{"formula": "TbRhSb", "sg": "Pnma", "xc": "r2SCAN", "EFG tensor eigenvalue V_zz for Rh [×10²¹ V/m²]": 4.18, "asymmetry parameter η of the Rh EFG tensor": 0.57, "EFG tensor eigenvalue V_zz for Sb [×10²¹ V/m²]": 7.98, "asymmetry parameter η of the Sb EFG tensor": 0.12, "magnitude of the Sb quadrupole coupling constant [MHz]": 105, "highest pure quadrupole resonance frequency of antimony [MHz]": 31.3}
{"formula": "GaPoI", "sg": "Pnnm, no. 58", "xc": "r²SCAN+rVV10", "EFG tensor eigenvalue V_zz for Ga [×10²¹ V/m²]": -1.63, "asymmetry parameter η of the Ga EFG tensor": 0.10, "magnitude of the Ga quadrupole coupling constant [MHz]": 6.73, "highest pure quadrupole resonance frequency of gallium [MHz]": 3.37, "EFG tensor eigenvalue V_zz for Po [×10²¹ V/m²]": -32.9, "asymmetry parameter η of the Po EFG tensor": 0.36}
{"formula": "ZrMn6Ga6", "sg": "Imm2, no. 44", "xc": "r2SCAN", "EFG tensor eigenvalue V_zz for Zr [×10²¹ V/m²]": 3.75, "asymmetry parameter η of the Zr EFG tensor": 0.26, "magnitude of the Zr quadrupole coupling constant [MHz]": 16.0, "highest pure quadrupole resonance frequency of zirconium [MHz]": 4.73}
{"formula": "ThAg5", "sg": "F-43m, no. 216", "xc": "r2SCAN", "EFG tensor eigenvalue V_zz for Th [×10²¹ V/m²]": 0.00}
{"formula": "PbV2O6", "sg": "Pnma, no. 62", "xc": "r2SCAN", "EFG tensor eigenvalue V_zz for Pb [×10²¹ V/m²]": -8.31, "asymmetry parameter η of the Pb EFG tensor": 0.87}
{"formula": "Cs3AgCd2F9", "sg": "P-3m1, no. 164", "xc": "r2SCAN", "EFG tensor eigenvalue V_zz for Ag [×10²¹ V/m²]": 0.13, "asymmetry parameter η of the Ag EFG tensor": 0.00, "EFG tensor eigenvalue V_zz for Cd [×10²¹ V/m²]": -0.32, "asymmetry parameter η of the Cd EFG tensor": 0.00}
{"formula": "TaCo3Zn2", "sg": "Cmmm, no. 65", "xc": "r2SCAN", "EFG tensor eigenvalue V_zz for Ta [×10²¹ V/m²]": 6.75, "asymmetry parameter η of the Ta EFG tensor": 0.23, "magnitude of the Ta quadrupole coupling constant [MHz]": 518, "highest pure quadrupole resonance frequency of tantalum [MHz]": 110}
{"formula": "GeV4Se4S4", "sg": "F-43m, no. 216", "xc": "r2SCAN", "EFG tensor eigenvalue V_zz for Ge [×10²¹ V/m²]": -0.17, "asymmetry parameter η of the Ge EFG tensor": 0.00, "magnitude of the Ge quadrupole coupling constant [MHz]": 0.815, "highest pure quadrupole resonance frequency of germanium [MHz]": 0.136, "EFG tensor eigenvalue V_zz for V [×10²¹ V/m²]": 2.73, "asymmetry parameter η of the V EFG tensor": 0.49}
{"formula": "Y6PtSn2", "sg": "P-62m", "xc": "r2SCAN", "EFG tensor eigenvalue V_zz for Sn [×10²¹ V/m²]": 7.96, "asymmetry parameter η of the Sn EFG tensor": 0.00}
{"formula": "TiNi9Sb2", "sg": "P4/mmm, no. 123", "xc": "r2SCAN", "EFG tensor eigenvalue V_zz for Ti [×10²¹ V/m²]": 1.11, "asymmetry parameter η of the Ti EFG tensor": 0.00, "magnitude of the Ti quadrupole coupling constant [MHz]": 6.64, "highest pure quadrupole resonance frequency of titanium [MHz]": 1.42, "EFG tensor eigenvalue V_zz for Sb [×10²¹ V/m²]": 2.54, "asymmetry parameter η of the Sb EFG tensor": 0.00}
{"formula": "Rb2TlGa3F12", "sg": "R-3m, no. 166", "xc": "r2SCAN", "EFG tensor eigenvalue V_zz for Ga [×10²¹ V/m²]": -9.75, "asymmetry parameter η of the Ga EFG tensor": 0.05, "magnitude of the Ga quadrupole coupling constant [MHz]": 40.3, "highest pure quadrupole resonance frequency of gallium [MHz]": 20.2}
{"formula": "La2AgIrO6", "sg": "R-3", "xc": "r2SCAN", "EFG tensor eigenvalue V_zz for Ag [×10²¹ V/m²]": 7.57, "asymmetry parameter η of the Ag EFG tensor": 0.03, "EFG tensor eigenvalue V_zz for La [×10²¹ V/m²]": 14.2, "asymmetry parameter η of the La EFG tensor": 0.02, "magnitude of the La quadrupole coupling constant [MHz]": 70.9, "highest pure quadrupole resonance frequency of lanthanum [MHz]": 15.2}